CuZrGeAs (P4/nmm)
functional: r²SCAN
energy above the convex hull: 76 meV/atom
atomization energy per atom: 4.67 eV/atom
N(EF): 0.25 per eV per atom
unenhanced Sommerfeld coefficient γ: 2.32 mJ/(mol K²)
ρ: 7.53 g/cm^3

AuBiCaSe3 (P21/m)
functional: r2SCAN+rVV10
energy above the convex hull: 95 meV/atom
atomization energy per atom: 3.66 eV/atom
N(EF): 0.06 per eV per atom
unenhanced Sommerfeld coefficient γ: 0.84 mJ/(mol K²)
ρ: 7.76 g/cm^3
formation energy E_f calculated with spin–orbit coupling (SOC): -0.837 eV/atom

AlNi4Ca2P3 (P-4m2)
functional: r²SCAN
energy above the convex hull: 72 meV/atom
atomization energy per atom: 4.49 eV/atom
N(EF): 0.56 per eV per atom
unenhanced Sommerfeld coefficient γ: 13.2 mJ/(mol K²)
ρ: 4.99 g/cm^3

LiNiCr4Se8 (F-43m)
functional: r²SCAN
energy above the convex hull: 23 meV/atom
atomization energy per atom: 3.69 eV/atom
N(EF): 0.25 per eV per atom
unenhanced Sommerfeld coefficient γ: 8.1 mJ/(mol K²)
ρ: 5.29 g/cm^3

Ir3MgCa2 (P63/mmc)
functional: r²SCAN
energy above the convex hull: 29 meV/atom
atomization energy per atom: 4.99 eV/atom
N(EF): 0.90 per eV per atom
unenhanced Sommerfeld coefficient γ: 12.78 mJ/(mol K²)
ρ: 10.19 g/cm^3
formation energy E_f calculated with spin–orbit coupling (SOC): -0.463 eV/atom

Ir3MnY2 (R-3m)
functional: r²SCAN
energy above the convex hull: 0.0 meV/atom
atomization energy per atom: 6.30 eV/atom
N(EF): 0.52 per eV per atom
unenhanced Sommerfeld coefficient γ: 7.44 mJ/(mol K²)
ρ: 12.62 g/cm^3
formation energy E_f calculated with spin–orbit coupling (SOC): -0.828 eV/atom

BaPd2Bi2 (I4/mmm)
functional: r2SCAN+rVV10
energy above the convex hull: 40 meV/atom
atomization energy per atom: 3.91 eV/atom
N(EF): 0.39 per eV per atom
unenhanced Sommerfeld coefficient γ: 4.55 mJ/(mol K²)
ρ: 9.54 g/cm^3
formation energy E_f calculated with spin–orbit coupling (SOC): -0.631 eV/atom

Zn4PtCa2Ge3 (P-4m2)
functional: r²SCAN
energy above the convex hull: 65 meV/atom
atomization energy per atom: 3.21 eV/atom
N(EF): 0.27 per eV per atom
unenhanced Sommerfeld coefficient γ: 6.5 mJ/(mol K²)
ρ: 6.76 g/cm^3
formation energy E_f calculated with spin–orbit coupling (SOC): -0.467 eV/atom

Al3PtIrNiZr3 (P-6)
functional: r²SCAN
energy above the convex hull: 1 meV/atom
atomization energy per atom: 5.99 eV/atom
N(EF): 0.38 per eV per atom
unenhanced Sommerfeld coefficient γ: 8.01 mJ/(mol K²)
ρ: 8.70 g/cm^3
formation energy E_f calculated with spin–orbit coupling (SOC): -0.952 eV/atom

AuCuSe3 (Pnma)
functional: r²SCAN
energy above the convex hull: 56 meV/atom
atomization energy per atom: 3.06 eV/atom
N(EF): 0.33 per eV per atom
unenhanced Sommerfeld coefficient γ: 3.90 mJ/(mol K²)
ρ: 7.17 g/cm^3
formation energy E_f calculated with spin–orbit coupling (SOC): -0.084 eV/atom

La6Ag2Al (Immm)
functional: r²SCAN
energy above the convex hull: 54 meV/atom
atomization energy per atom: 3.84 eV/atom
N(EF): 1.22 per eV per atom
unenhanced Sommerfeld coefficient γ: 25.92 mJ/(mol K²)
ρ: 6.29 g/cm^3

Pd3TiHf2 (Cmmm)
functional: r²SCAN
energy above the convex hull: 85 meV/atom
atomization energy per atom: 5.53 eV/atom
N(EF): 0.73 per eV per atom
unenhanced Sommerfeld coefficient γ: 10.32 mJ/(mol K²)
ρ: 11.4 g/cm^3
formation energy E_f calculated with spin–orbit coupling (SOC): -0.581 eV/atom

SnCdSbAs (I212121)
functional: r2SCAN+rVV10
energy above the convex hull: 21 meV/atom
atomization energy per atom: 2.76 eV/atom
N(EF): 0.002 per eV per atom
unenhanced Sommerfeld coefficient γ: 0.020 mJ/(mol K²)
ρ: 5.71 g/cm^3
formation energy E_f calculated with spin–orbit coupling (SOC): -0.096 eV/atom

L12 Pt3Pb (Pm-3m)
functional: r²SCAN
energy above the convex hull: 36 meV/atom
atomization energy per atom: 5.08 eV/atom
N(EF): 0.29 per eV per atom
unenhanced Sommerfeld coefficient γ: 2.76 mJ/(mol K²)
ρ: 19.19 g/cm^3
formation energy E_f calculated with spin–orbit coupling (SOC): -0.045 eV/atom

Sc5CSe2 (Pbam)
functional: r²SCAN
energy above the convex hull: 65 meV/atom
atomization energy per atom: 5.20 eV/atom
N(EF): 0.56 per eV per atom
unenhanced Sommerfeld coefficient γ: 10.64 mJ/(mol K²)
ρ: 4.41 g/cm^3

L12 Ag3Mg
functional: r²SCAN
energy above the convex hull: 5 meV/atom
atomization energy per atom: 2.70 eV/atom
N(EF): 0.28 per eV per atom
unenhanced Sommerfeld coefficient γ: 2.64 mJ/(mol K²)
ρ: 8.27 g/cm^3